Computed values

r2SCAN run on ErNaP₂S₆ in P1̄ finished: elastic stiffness C11 = 52.6 GPa, elastic stiffness C12 = 14.7 GPa, elastic stiffness C13 = 17.7 GPa, elastic stiffness C22 = 55.4 GPa, elastic stiffness C23 = 25.3 GPa, elastic stiffness C33 = 57.4 GPa